Calculations on RhSbP (P2₁/c) with r²SCAN + spin-orbit coupling (remark: The undoped crystal's own electrons and holes change the coefficient by 10 μV/K or more up to 10¹⁸ per cm³ at 600 K and up to 10¹⁹ at 900 K, and the second set's often at heavier doping and lower temperature too. Those values hang on the gap, and on giving electrons and holes the same relaxation time. r2SCAN usually makes a gap too narrow. HSE06 gives these bands a gap of 0.71 eV) yield an undoped Seebeck coefficient along the third-best conducting direction at 300 K of 398 μV/K, an undoped Seebeck coefficient along the third-best conducting direction at 600 K of 3 μV/K and an undoped Seebeck coefficient along the third-best conducting direction at 900 K of -63 μV/K.
Calculations on Bi₂GaLa (P4/mmm) with r²SCAN+rVV10 (remark: metallic, and in good metals electrons carry most of the heat) yield a B/G of 3.01, a longitudinal sound velocity of 2.97 km s⁻¹, a transverse wave speed cT of 1.43 km s⁻¹, a mean sound speed of 1.60 km s⁻¹, a Debye characteristic temperature of 157 K and a minimal lattice thermal conductivity (k_min) of 0.35 W/m-K.
With r²SCAN with HSE06 band edges, we obtain for the N_O defect in magnesia a trap level Et − Ev (2+/+) of 0.37 eV, a trap depth Ec − Et (2+/+) of 6.17 eV, a trap level Et − Ev (+/0) of 1.25 eV, a trap depth Ec − Et (+/0) of 5.30 eV, a trap level Et − Ev (0/-) of 2.63 eV and a trap depth Ec − Et (0/-) of 3.91 eV.
Calculations on CuSrSi (P6₃/mmc) with vdW-DF3-opt1 yield a N(E) within ~0.2 eV of EF of 0.716 states/eV per atom.
With r2SCAN meta-GGA, we obtain for CoPdRhS4 (Imma) a volume-specific absorption cross-section σ_abs/V of a small sphere in H₂O (400–700 nm) of 14 μm²/μm³ and a volume-specific absorption cross-section σ_abs/V of a small sphere in H₂O (700–1350 nm) of 7.0 μm²/μm³.
Calculations on C14H14IN3O3S (P-1) with r²SCAN+rVV10 yield a hole mass 18° off the a-axis of 4.3 m₀ and an effective mass of holes at 21° to the ac-plane normal of 11 m₀.
Calculations on Pd₆ZrMg (P4/mmm) with r2SCAN meta-GGA yield a bulk elastic modulus of 161 GPa.
Calculations on Si₂BAs (I-42d) with HSE06 + spin-orbit coupling yield a Seebeck coefficient Sa of the undoped material at 300 K of -359 μV/K, a Seebeck coefficient Sa of the undoped material at 600 K of -184 μV/K, a Seebeck coefficient Sa of the undoped material at 900 K of -116 μV/K, a thermopower S (undoped, c direction, 300 K) of 941 μV/K, a thermopower S (undoped, c direction, 600 K) of 554 μV/K and a thermopower S (undoped, c direction, 900 K) of 430 μV/K.
With r²SCAN+D3(BJ)-ATM, we obtain for the Ti_Zr defect (site 1 of 2) in PdZrAs (P6₃/mmc) (on 1 of 16 sublattice sites) a substitution energy of 1.14 eV.
With r2SCAN meta-GGA, we obtain for magnesium oxalate (P2₁/c) a mean Bader effective charge QB of Mg of 1.78 e, a mean Bader effective charge QB of C of 1.78 e and a mean Bader effective charge QB of O of -1.33 e.
Calculations on the Gd–AlGaSb₂(001) interface with r²SCAN with HSE06 band edges (remark: this method failed a lab check: a barrier's change between two contacts on one III–V crystal; this method failed a lab check: a barrier's change between two nitrides or other such compounds on Si or Ge; 4f levels left out) yield an Ec − EF at the interface of 0.02 eV and an EF − Ev at the interface of 0.83 eV.
Calculations on La₂PBr₂ (P-3m1) with r²SCAN+rVV10 yield a bulk elastic modulus of 30 GPa.
Calculations on Ga₅Cu₃Ca (Cmcm) with r2SCAN meta-GGA yield a DOS at the Fermi level of 0.28 per eV per atom.
With r2SCAN meta-GGA, we obtain for ZnAgSr (C2/m) a number of 4d electrons per silver atom in filled states of 9.9, a band center ε_4d − EF of occupied Ag states of -5.02 eV, a number of 3d electrons per zinc atom in filled states of 10 and a band center ε_3d − EF of occupied Zn states of -7.42 eV.
Calculations on Sn₅MnCo₄Cu₁₀S₂₀ (I-4) with r2SCAN meta-GGA yield a net spin moment of 0.00 μB per atom.
With r2SCAN meta-GGA, we obtain for Co₃Tm₂Si₅ (C2/c) a DOS at the Fermi level of 0.37 per eV per atom.
With r2SCAN meta-GGA, we obtain for Cu₅Ni₅Y₂ (Pmmm) a reflectance (λ = 450 nm) of 59 %, a reflectance (λ = 550 nm) of 59 %, a reflectance (λ = 633 nm) of 59 % and a reflectance (λ = 650 nm) of 60 %.
Calculations on Sr3CrN3 (Cmcm) with r2SCAN meta-GGA yield a closest Cr–N contact distance of 1.75 Å and a closest Sr–N contact distance of 2.54 Å.
With MACE-MPA-0 (machine-learned potential), we obtain for Pb₂In₂KCs (P4mm) a lowest zone-centre optic mode frequency (negative when imaginary) of 36.68 1/cm.
With r²SCAN+rVV10 with HSE06 band edges, we obtain for Pnma Sr₂Si(001) on Fm-3m SrS(100) a hole barrier from the film into the substrate of 2.79 eV and an electron barrier from the substrate into the film of 0.169 eV.
With r2SCAN meta-GGA, we obtain for La4Ge3 (I-43d) an elastic modulus c11 of 102 GPa, an elastic modulus c12 of 26.7 GPa and an elastic modulus c44 of 26.3 GPa.
Calculations on ZrTaN₂ (P-62m) with DFT-LDA yield a formation energy from the elements of -1.63 eV/atom.
Calculations on Br vacancy in C12H18Br4 (Cc) (site 4a at 0.36 0.02 0.31) with r²SCAN+rVV10 with HSE06 band edges yield a no. of unpaired e⁻ (charge +1) of 0.00, a no. of unpaired e⁻ (charge 0) of 1 and a no. of unpaired e⁻ (charge -1) of 0.00.
Calculations on the (100) surface plane of Mg₂₃Th₆ (Fm-3m) (Th₄Mg₃ termination above 4 Mg) with r2SCAN meta-GGA yield a workfunction of 3.38 eV.
With r2SCAN meta-GGA, we obtain for Sn₄Pt₂Rh (C2/m) a N(EF) with SOC of 0.32 per eV per atom.
With r²SCAN+rVV10, we obtain for SbAs3 (R-3m) an unscreened Drude plasma energy of 2.31 eV, a lowest volume plasmon energy Ep of 18.05 eV, a total solar absorptance of an opaque surface of 45 %, a light transmittance τv of a 10 nm layer of 20 %, an energy width ΔE of the hyperbolic window of 0.00 eV and an absorptive part ε2 of the interband dielectric function averaged from 800 to 2500 nm of 34.
With r2SCAN meta-GGA, we obtain for Ru₁₅CuY₁₆O₄₈ (P-1) a ρ_calc of 6.85 g/cm³, a formation energy with respect to competing phases of 77 meV atom⁻¹, an E_coh of 6.20 eV/atom and a DOS(EF) of 0.22 per eV per atom.
Calculations on ordered In₀.₂₅Ga₀.₇₅P (P3m1) with r²SCAN+D3(BJ) yield a lowest zone-centre optic mode frequency (negative when imaginary) of 53.41 1/cm.
Calculations on Cu₂SrF₈ (C2/m) with r²SCAN and r²SCAN+rVV10 yield an ε∞ of 2.64, an ε_ionic of 3.25, a RI of 1.63, an optical birefringence of 0.271, a sub-gap reflectivity R of 0.057 and an electronic polarisability of 12.7 Å³ per formula unit.
Calculations on TcBa₂LiN₄ (P2₁/m) with r2SCAN meta-GGA yield an electron DOS effective mass of 0.95 m₀, an effective density of states in the conduction band at 300 K of 2.3e+19 cm^-3, an E_CB2 − E_CB1 of 0.98 eV, a hole effective mass mh* of 4.8 m₀, a density of states effective mass of holes of 8.4 m₀ and an effective valence band density of states (300 K) of 6.1e+20 cm^-3.
Calculations on Fe₂RbCsI₈ (C2/m) with r²SCAN+U+rVV10 yield a magnitude of e²qQ/h at the Rb site of 11.4 MHz, a highest ν_NQR(Rb) of 6.26 MHz, a Vzz at the Fe nucleus of -1.21 ×10²¹ V/m² and an asymmetry parameter of the electric field gradient at Fe of 0.76.
With HSE06 hybrid DFT, we obtain for Zn₂Li₃SbO₆ (C2/m) an ε∞ of 3.46, a RI of 1.86, an optical birefringence of 0.139, a sub-gap reflectivity R of 0.090 and an electronic polarisability of 12.4 Å³ per formula unit.